magnesium titanium vanadium oxide (MgTi2VO6) (space group #146) by r²SCAN+U -> mean phonon frequency ⟨ω⟩ for Mg atoms 333 cm-1, mean phonon frequency ⟨ω⟩ for Ti atoms 308 cm-1, mean phonon frequency ⟨ω⟩ for V atoms 264 cm-1, mean phonon frequency ⟨ω⟩ for O atoms 439 cm-1
MgZn2-type HoRe2 by DFT-r2SCAN -> mean phonon frequency ⟨ω⟩ for Ho atoms 124 cm-1, mean phonon frequency ⟨ω⟩ for Re atoms 129 cm-1
rubidium gadolinium copper sulfide (RbGd2CuS4) (space group #63) by DFT-r2SCAN -> mean phonon frequency ⟨ω⟩ for Rb atoms 86 cm-1, mean phonon frequency ⟨ω⟩ for Gd atoms 106 cm-1, mean phonon frequency ⟨ω⟩ for Cu atoms 117 cm-1, mean phonon frequency ⟨ω⟩ for S atoms 229 cm-1
SrNi(SO4)2 (space group R-3) by r²SCAN+U -> mean phonon frequency ⟨ω⟩ for Sr atoms 103 cm-1, mean phonon frequency ⟨ω⟩ for Ni atoms 211 cm-1, mean phonon frequency ⟨ω⟩ for S atoms 691 cm-1, mean phonon frequency ⟨ω⟩ for O atoms 521 cm-1
AgCuVO4 (space group I-4) by DFT-r2SCAN -> mean phonon frequency ⟨ω⟩ for Ag atoms 82 cm-1, mean phonon frequency ⟨ω⟩ for Cu atoms 183 cm-1, mean phonon frequency ⟨ω⟩ for V atoms 385 cm-1, mean phonon frequency ⟨ω⟩ for O atoms 415 cm-1
YVS3 (space group Pnma) by DFT-r2SCAN -> mean phonon frequency ⟨ω⟩ for Y atoms 132 cm-1, mean phonon frequency ⟨ω⟩ for V atoms 200 cm-1, mean phonon frequency ⟨ω⟩ for S atoms 245 cm-1
barium manganese hafnium oxide (Ba3MnHf2O9) (space group #164) by r²SCAN+U -> mean phonon frequency ⟨ω⟩ for Ba atoms 116 cm-1, mean phonon frequency ⟨ω⟩ for Mn atoms 319 cm-1, mean phonon frequency ⟨ω⟩ for Hf atoms 166 cm-1, mean phonon frequency ⟨ω⟩ for O atoms 395 cm-1
titanium ruthenium silicide (TiRuSi) (space group #62) by DFT-r2SCAN -> mean phonon frequency ⟨ω⟩ for Ti atoms 201 cm-1, mean phonon frequency ⟨ω⟩ for Ru atoms 190 cm-1, mean phonon frequency ⟨ω⟩ for Si atoms 350 cm-1